We ran PET-MAD-S 1.6 (machine-learned potential) on monoclinic Ga$_3$Sb$_2$P (space group Cm, #8) and found that its cell volume V is 308.3 Å³ and its number of atoms in the cell is 12.

When triclinic Li$_4$H$_{16}$As$_3$PC$_4$O$_{12}$ (space group P1, #1) is calculated with HSE06+D3, the cell volume V (40 atoms) is 408.9 Å³.

When trigonal Rh$_2$Ni intermetallic (space group P$\bar{3}$m1, #164) is calculated with DFT-PBEsol, the cell volume V is 37.82 Å³, the number of formula units Z is 1 and the volume per atom is 12.61 Å³.

When monoclinic LiNaSb$_2$Se$_4$ (space group Cm, #8) is calculated with DFT-PBEsol, the cell volume V is 388.8 Å³ and the number of formula units Z is 2.

When rhombohedral SrPoF$_6$ (space group R$\bar{3}$, #148) is calculated with DFT-PBEsol, the cell volume V (hexagonal axes) is 332.9 Å³ and the number of formula units Z is 3.

When monoclinic iron oxide (FeO) (space group C2/c, #15) is calculated with r2SCAN+U, the cell volume V (Z = 4) is 82.40 Å³ and the volume per atom is 10.30 Å³.

When orthorhombic Ti$_6$V$_6$Mn$_2$Cu intermetallic (space group Fmmm, #69) is calculated with DFT-r2SCAN, the cell volume V (Z = 4) is 844.0 Å³ and the volume per atom is 14.07 Å³.

We ran HSEsol on Sb3S4 (space group P63/m) and found that its cell volume V (14 atoms) is 334.7 Å³.

When tetragonal CaMgZn$_2$Cd intermetallic (space group I$\bar{4}$m2, #119) is calculated with PET-MAD-S 1.6 (machine-learned potential), the cell volume V is 216.2 Å³ and the number of formula units Z is 2.

When cubic K2SiF6 (space group Fm-3m) is calculated with DFT-PBEsol, the cell volume V (36 atoms) is 525.8 Å³.

We ran LAK on rhombohedral InBP$_2$ (space group R3m, #160) and found that its cell volume V (hexagonal axes, Z = 3) is 226.8 Å³ and its volume per atom is 18.90 Å³.

We ran SevenNet-0 (machine-learned potential) on trigonal chromium tungsten tantalum carbide (Cr$_2$WTa$_3$C$_6$) (space group P3, #143) and found that its cell volume V is 132.3 Å³ and its number of formula units Z is 1.

When full-Heusler Ru$_2$VSi is calculated with LAK (remark: not the ground state), the cell volume V is 211.6 Å³, the number of formula units Z is 4 and the volume per atom is 13.22 Å³.

When Ag2HN (space group R3m) is calculated with DFT-r2SCAN, the cell volume V (hexagonal axes) is 159.1 Å³ and the number of formula units Z is 3.

When monoclinic Al$_3$PAs$_2$ (space group Cm, #8) is calculated with DFT-PBE, the cell volume V (Z = 4) is 542.4 Å³.

We ran DFT-r2SCAN on tetragonal AgSc$_4$Zr intermetallic (space group P4/mmm, #123) and found that its cell volume V (6 atoms) is 138.5 Å³.

We ran DFT-r2SCAN on Ca5PdAg4 (space group P4/mmm) and found that its cell volume V is 242.5 Å³, its number of formula units Z is 1 and its volume per atom is 24.25 Å³.

We ran DFT-PBE on Y4Sc3As3 (space group P63mc) and found that its cell volume V (20 atoms) is 483.4 Å³ and its volume per atom is 24.17 Å³.

When hexagonal Nb$_2$ZnAl$_3$ intermetallic (space group P6$_3$/mmc, #194) is calculated with DFT-r2SCAN, the cell volume V (12 atoms) is 185.1 Å³.

When CoO (space group Cmc21) is calculated with DFT-r2SCAN (remark: doubtful: it relaxed to a cell whose proportions differ from the given one's by over 8%), the cell volume V is 92.31 Å³ and the number of atoms in the cell is 8.

We ran r2SCAN+rVV10 on K2Ni5P5 (space group I4/m) and found that its cell volume V is 900.5 Å³ and its number of atoms in the cell is 48.

When trigonal radium strontium phosphide (Ra$_2$SrP$_2$) (space group P$\bar{3}$m1, #164) is calculated with HSEsol, the cell volume V is 175.8 Å³ and the number of atoms in the cell is 5.

When orthorhombic NbWIrCu intermetallic (space group Pmm2, #25) is calculated with DFT (LDA), the cell volume V is 57.27 Å³ and the number of atoms in the cell is 4.

When tetragonal yttrium sulfide (Y$_2$S$_3$) (space group P$\bar{4}$m2, #115) is calculated with r2SCAN+rVV10, the cell volume V is 111.0 Å³ and the number of atoms in the cell is 5.

When trigonal Cd$_6$SeS$_5$ (space group P31m, #157) is calculated with DFT-PBEsol, the cell volume V is 302.9 Å³, the number of formula units Z is 1 and the volume per atom is 25.25 Å³.

We ran DFT-r2SCAN on rhombohedral platinum boride (Pt$_3$B$_2$) (space group R$\bar{3}$c, #167) and found that its cell volume V (hexagonal axes) is 368.4 Å³ and its number of atoms in the cell is 30.

When Cu2SbPS8 (space group C2) is calculated with r2SCAN+D3(BJ), the cell volume V is 589.9 Å³ and the number of atoms in the cell is 24.

We ran DFT-r2SCAN on orthorhombic yttrium palladium oxide (Y$_3$PdO) (space group Cmcm, #63) and found that its cell volume V is 415.8 Å³ and its number of atoms in the cell is 20.

We ran r2SCAN+rVV10 on orthorhombic lithium barium yttrium selenide (LiBaYSe$_3$) (space group Cmcm, #63) and found that its cell volume V is 628.3 Å³, its number of formula units Z is 4 and its volume per atom is 26.18 Å³.

We ran DFT-HSE06 on NbCo4Ge3 (space group I4/mmm) (remark: doubtful: it relaxed to a cell whose proportions differ from the given one's by over 8%) and found that its cell volume V is 204.5 Å³ and its number of atoms in the cell is 16.

We ran DFT-r2SCAN on monoclinic Na$_6$W$_6$O$_{25}$Se$_2$ (space group C2, #5) and found that its cell volume V is 2051 Å³ and its number of formula units Z is 4.

We ran DFT-PBEsol on hexagonal Zr$_2$SiC (space group P6$_3$/mmc, #194) and found that its cell volume V (Z = 2) is 126.3 Å³.